Ga8SeS7 in Cm by rev-vdW-DF2 -> mean distance from Se to its 3 nearest neighbours 2.450 Å, mean distance from S to its 3 nearest neighbours 2.354 Å